Computed values

compound & space group & functional & result \\
\hline
zircon-type YAsO$_4$ & I4$_1$/amd & B3LYP & conventional cell volume (Z = 4) 321.8 Å³; volume per atom 13.41 Å³ \\
MgSnSeTe & P6$_3$mc & rev-vdW-DF2 & conventional cell volume (Z = 2) 251.5 Å³ \\
Ba$_2$Cu$_6$GaSi & R$\bar{3}$m & DFT (r2SCAN) & conventional cell volume (hexagonal axes, 30 atoms) 581.1 Å³ \\
SrIrSn & C2/m & DFT (r2SCAN) & conventional cell volume (Z = 4) 317.0 Å³ \\
ZrS & P4/nmm & PET-OMAD-S (machine-learned potential) & conventional cell volume 68.95 Å³; number of formula units Z 2 \\
Cs$_2$PtIClBr$_2$ & Pm & r2SCAN+rVV10 & conventional cell volume (7 atoms) 281.5 Å³ \\
MgCN$_2$ & R$\bar{3}$m & PET-OMat-S (machine-learned potential) & conventional cell volume (hexagonal axes, 12 atoms) 134.4 Å³ \\
MgAl$_2$Se$_2$S$_2$ & C2 & TM & conventional cell volume (Z = 2) 320.7 Å³; volume per atom 22.91 Å³ \\
Ba$_3$MgZn$_2$ & P4/mmm & DFT (r2SCAN) & conventional cell volume (Z = 1) 218.6 Å³ \\
MoMn$_3$As$_3$ & C2/m & r2SCAN+rVV10 & conventional cell volume (28 atoms) 451.1 Å³ \\
ordered Zr$_{0.25}$Ti$_{0.75}$O$_2$ & P2 & DFT (PBEsol) & conventional cell volume (12 atoms) 128.0 Å³ \\
Nb$_4$Cr$_2$Si$_5$ & Ibam & DFT (r2SCAN) & conventional cell volume 637.6 Å³; number of atoms in the cell 44; volume per atom 14.49 Å³ \\
CsK$_2$Au$_3$Bi$_2$ & R$\bar{3}$m & SevenNet-l3i5 (machine-learned potential) & conventional cell volume (hexagonal axes) 834.6 Å³; number of atoms in the cell 24 \\
RuCuAl & F$\bar{4}$3m & PET-OMat-S (machine-learned potential) & conventional cell volume (Z = 4) 182.3 Å³ \\
L10 ZnPt & - & DFT (LDA) & conventional cell volume (Z = 1) 27.12 Å³ \\
ordered Na$_{0.5}$Li$_{0.5}$Se & P$\bar{6}$m2 & DFT (LDA) & conventional cell volume (4 atoms) 84.59 Å³ \\